First-principles data

r²SCAN, harmonic, at constant volume gives Ba2(O2)F2 (space group C2/m) a harmonic heat capacity at 298 K by r2SCAN of 133.8 J/(mol K).

PBEsol+DMFT gives Fe3Al2Si (space group P-3m1) an electronic heat capacity coefficient γ of 21.546 mJ/(mol K²).

PBEsol+DMFT gives Ba2Ni3PtP8 (space group P-4m2) an electronic heat capacity coefficient γ of 11.62 mJ/(mol K²).

r²SCAN predicts that BAl2N3 (space group Cmc2_1) has a lowest optical phonon at the zone centre (negative if imaginary) of 281.7 cm⁻¹, a mean linear thermal expansion coefficient at 300 K of 2.655 10⁻⁶/K, a mean Grüneisen parameter at 300 K of 0.800, a heat capacity at constant pressure at 300 K of 79.56 J/(mol K) and an entropy at 298.15 K of 46.608 J/(mol K).

r²SCAN gives amorphous W62N38 (remark: a learned potential made the glass) a vibrational entropy at 300 K of 3.15 k_B per atom and a zero-point energy of 54.9 meV/atom.

r²SCAN predicts that La3Fe2Ge7 (space group Cmmm) has an energy above hull of 62 meV/atom, a cohesive energy of 4.55 eV/atom, a states at Fermi level of 0.50 per eV per atom, an unenhanced Sommerfeld coefficient of 14.2 mJ/(mol K²) and a density of 6.94 g/cm³.

r²SCAN predicts that Mg8ZnIn5 (space group I-4) has an energy above hull of 88 meV/atom, a cohesive energy of 1.99 eV/atom, a states at Fermi level of 0.37 per eV per atom, an unenhanced Sommerfeld coefficient of 12.3 mJ/(mol K²) and a density of 4.29 g/cm³.

r²SCAN gives La2NiRhGe4 (space group Amm2) an energy above hull of 1 meV/atom, a cohesive energy of 5.05 eV/atom, a states at Fermi level of 0.46 per eV per atom, an unenhanced Sommerfeld coefficient of 8.72 mJ/(mol K²) and a density of 7.57 g/cm³.

PBEsol+DMFT predicts that CoPd3 (space group R-3m) has an electronic heat capacity coefficient γ of 99.92 mJ/(mol K²).

PBEsol+DMFT gives VTe2 (space group P-6m2) (-1% biaxial strain in the (0001) plane) an electronic heat capacity coefficient γ of 20.307 mJ/(mol K²).

r²SCAN predicts that Y3Ru2Rh (space group Cmmm) has an energy above hull of 13 meV/atom, a cohesive energy of 5.57 eV/atom, a states at Fermi level of 0.53 per eV per atom, an unenhanced Sommerfeld coefficient of 7.44 mJ/(mol K²) and a density of 8.07 g/cm³.

PBEsol+DMFT gives Ni4Se (space group I-42m) (on the lattice of Pd4Se) (remark: doubtful: a control may not isolate what it is meant to, or may not be quite as described) an electronic heat capacity coefficient γ of 108.80 mJ/(mol K²).

r²SCAN gives CsMgH3 (space group R-3m) a vibrational entropy (50 K) of 15.0 J/(mol K), a vibrational entropy (100 K) of 35.5 J/(mol K), a vibrational entropy (200 K) of 66.0 J/(mol K), a vibrational entropy (298 K) of 90.5 J/(mol K), a vibrational entropy (600 K) of 152.0 J/(mol K) and a vibrational entropy (1000 K) of 208.0 J/(mol K).

r²SCAN gives YbH2P2O7 (space group C2/c) an energy above hull of 66 meV/atom, a cohesive energy of 5.06 eV/atom, a states at Fermi level of 0.08 per eV per atom, an unenhanced Sommerfeld coefficient of 2.3 mJ/(mol K²), a density of 3.97 g/cm³ and a formation energy with spin-orbit coupling of -2.266 eV/atom.

r²SCAN+rVV10 gives Ba2ScGaS5 (space group Cmc2_1) an isochoric heat capacity (50 K) of 59.4 J/(mol K), an isochoric heat capacity (100 K) of 128.7 J/(mol K), an isochoric heat capacity (200 K) of 189.0 J/(mol K), an isochoric heat capacity (298 K) of 207.0 J/(mol K), an isochoric heat capacity (600 K) of 219.6 J/(mol K) and an isochoric heat capacity (1000 K) of 223.2 J/(mol K).

r²SCAN predicts that Sr2CoPtN (space group P4/mmm) has an energy above hull of 52 meV/atom, a cohesive energy of 4.42 eV/atom, a states at Fermi level of 0.03 per eV per atom, an unenhanced Sommerfeld coefficient of 0.40 mJ/(mol K²), a density of 7.28 g/cm³ and a formation energy with spin-orbit coupling of -0.633 eV/atom.